{"compound": "AsCuOPd", "space_group": "P4/nmm, tetragonal", "method": "r2SCAN meta-GGA", "bulk modulus K [GPa]": 78}
{"compound": "As2Hf3P2Ti", "space_group": "P3m1, trigonal", "method": "r2SCAN meta-GGA", "density of states at the Fermi level [per eV per atom]": 0.28}
{"compound": "CaInZn3", "space_group": "Cmme, orthorhombic", "method": "r2SCAN meta-GGA", "abs. cross section per particle volume (small sphere in water, 400–700 nm) [μm²/μm³]": 20, "abs. cross section per particle volume (small sphere in water, 700–1350 nm) [μm²/μm³]": 4.3}
{"compound": "IrPS", "space_group": "P2_13, cubic", "system": "F replacing S (F_{S}), optimal growth conditions for forming the defect", "method": "r²SCAN with HSE06 band edges", "defect formation energy at mid-gap [eV]": 1.91}
{"compound": "GdKO2", "space_group": "P6_3/mmc, hexagonal", "method": "r²SCAN shifted to the HSE06 gap", "absorption threshold for vertical transitions at α = 1 μm⁻¹ [eV]": 5.51, "theoretical offset of the absorption onset above the band gap [eV]": 0.09, "absorption threshold for vertical transitions at α = 10 μm⁻¹ [eV]": 5.72, "absorption coefficient at 589 nm from direct transitions [per μm]": 0.00, "limiting efficiency of a 0.5-micrometre-thick solar cell based on the direct absorption spectrum [%]": 0.0}
{"compound": "Na2PdSSe", "space_group": "Cmc2_1, orthorhombic", "method": "r²SCAN shifted to the HSE06 gap", "theoretical offset of the absorption onset above the band gap [eV]": 0.59, "absorption threshold for vertical transitions at α = 10 μm⁻¹ [eV]": 2.54, "absorption coefficient at 589 nm from direct transitions [per μm]": 0.00, "limiting efficiency of a 0.5-micrometre-thick solar cell based on the direct absorption spectrum [%]": 10.4}
{"compound": "AlS3Ti", "space_group": "R3m, rhombohedral", "method": "r²SCAN+rVV10", "remark": "the magnetic order is undecided", "net magnetic moment μ [μB per atom]": 0.06}
{"compound": "AcBrF2", "space_group": "Cmcm", "method": "r2SCAN meta-GGA", "heat of formation [eV atom⁻¹]": -3.85}
{"compound": "NiSSb", "space_group": "P2_1/c, monoclinic", "method": "r2SCAN meta-GGA", "unsigned quadrupole coupling constant (QCC) of Sb [MHz]": 379, "highest nuclear quadrupole resonance frequency of antimony [MHz]": 111, "Vzz at the S nucleus [×10²¹ V/m²]": 5.56, "EFG asymmetry parameter η at the S site": 0.67, "unsigned quadrupole coupling constant (QCC) of S [MHz]": 9.34, "highest nuclear quadrupole resonance frequency of sulfur [MHz]": 5.00}
{"compound": "ZnMnF6", "space_group": "R-3", "method": "r²SCAN+U and HSE06", "low-frequency dielectric constant": 6.5}
{"compound": "AuBa2N", "space_group": "R-3m, rhombohedral", "system": "free carriers (electrons)", "method": "HSE06 with spin–orbit coupling", "thermopower at 300 K for a doping level of 1e+18 cm⁻³ [μV K⁻¹]": -432, "thermopower at 300 K for a doping level of 1e+19 cm⁻³ [μV K⁻¹]": -239, "thermopower at 300 K for a doping level of 1e+20 cm⁻³ [μV K⁻¹]": -86, "thermopower at 300 K for a doping level of 1e+21 cm⁻³ [μV K⁻¹]": -28}
{"compound": "Ca2Ir2Si", "space_group": "C2/c", "method": "r²SCAN with spin–orbit coupling", "remark": "The undoped crystal's own electrons and holes change the coefficient by 10 μV/K or more up to 10²¹ per cm³ at 300 K, up to 10²¹ at 600 K and up to 10²¹ at 900 K, and the second set's often at heavier doping and lower temperature too. Those values, of which some even have their sign reversed, hang on the overlap, and on giving electrons and holes the same relaxation time. HSE06 gives these bands no gap", "thermoelectric power of the undoped crystal at 300 K with density-of-states scattering [μV K⁻¹]": -11, "thermoelectric power of the undoped crystal at 600 K with density-of-states scattering [μV K⁻¹]": -13, "thermoelectric power of the undoped crystal at 900 K with density-of-states scattering [μV K⁻¹]": -13}
{"compound": "InxAl1−xSb (x = 0.0625)/indium arsenide interface grown on InAs(001)", "method": "HSE06 with spin–orbit coupling", "conduction band discontinuity ΔEc (positive if higher in the second layer) [eV]": -1.355, "valence band discontinuity ΔEv (positive if higher in the first layer) [eV]": 0.289, "theoretical bandgap of the first layer [eV]": 1.366, "theoretical bandgap of the second layer [eV]": 0.300}
{"compound": "C12H8Br2CuN4", "space_group": "P-1, triclinic", "method": "DFT-LDA", "largest atomic spin magnetic moment [Bohr magnetons]": 0.452}
{"compound": "Au4HfSc", "space_group": "C2/m, monoclinic", "system": "(010) surface, thickness t = 8.8 Å", "method": "r²SCAN+SOC", "remark": "doubtful: it includes the strain energy of another functional's geometry", "E_surf [J m⁻²]": 1.96}
{"compound": "La7Nb24O72Ti", "space_group": "P1, triclinic", "method": "r2SCAN meta-GGA", "mean atomic volume [Å3/atom]": 14.0}
{"compound": "CsKPo", "space_group": "P4/nmm, tetragonal", "method": "r²SCAN+rVV10 shifted to the HSE06 gap", "long-wavelength refractive index": 2.08, "ion-clamped dielectric constant": 4.31, "589 nm refractive index": 2.29, "long-wavelength birefringence": 0.045, "birefringence (λ = 589 nm)": 0.051, "absorption threshold for vertical transitions at α = 1 μm⁻¹ [eV]": 2.36}
{"compound": "B6O18Sr7Zr", "space_group": "R-3, rhombohedral", "system": "p-type carriers", "method": "HSE06 with spin–orbit coupling", "remark": "The holes are so heavy that they may hop rather than move in bands, which the calculation assumes", "thermopower at 600 K for a doping level of 1e+18 cm⁻³ [μV K⁻¹]": 812, "thermopower at 600 K for a doping level of 1e+19 cm⁻³ [μV K⁻¹]": 614, "thermopower at 600 K for a doping level of 1e+20 cm⁻³ [μV K⁻¹]": 416, "thermopower at 600 K for a doping level of 1e+21 cm⁻³ [μV K⁻¹]": 217}
{"compound": "PdSnF6", "space_group": "P-31c", "system": "at 300 K", "method": "r2SCAN meta-GGA", "median phonon mean free path for heat conduction [nm]": 22, "median group velocity vg of the heat carriers [km s⁻¹]": 2.0, "median lifetime of heat-carrying phonons [ps]": 11}
{"compound": "BaF8In2", "space_group": "C2/m, monoclinic", "system": "p-type carriers", "method": "r²SCAN with spin–orbit coupling", "remark": "The holes are so heavy that they may hop rather than move in bands, which the calculation assumes", "thermopower at 900 K for a doping level of 1e+18 cm⁻³ [μV K⁻¹]": 818, "thermopower at 900 K for a doping level of 1e+19 cm⁻³ [μV K⁻¹]": 620, "thermopower at 900 K for a doping level of 1e+20 cm⁻³ [μV K⁻¹]": 421, "thermopower at 900 K for a doping level of 1e+21 cm⁻³ [μV K⁻¹]": 219}
{"compound": "Ac2MgNbO6", "space_group": "P2_1/c, monoclinic", "method": "r2SCAN meta-GGA", "theoretical bandgap energy [eV]": 0.57}
{"compound": "In2SnO4", "space_group": "Pbca", "method": "r²SCAN+rVV10", "heat of formation [eV atom⁻¹]": -1.74}
{"compound": "C4Si2VW", "space_group": "P3m1, trigonal", "method": "GGA-PBEsol", "bulk modulus K [GPa]": 230}
{"compound": "GaGe2OsRe", "space_group": "I4mm, tetragonal", "method": "r²SCAN+rVV10", "ρ [g cm⁻³]": 13.79, "energy above the convex hull of competing phases [meV per atom]": 191, "E_coh [eV atom⁻¹]": 5.46, "DOS at EF [per eV per atom]": 0.13}